First-principles data

DFT (r2SCAN) run on YBiP2O8 [I-4m2] finished: average static dielectric constant = 13.9, mean polar optical phonon energy = 60 meV, average phonon energy = 57 meV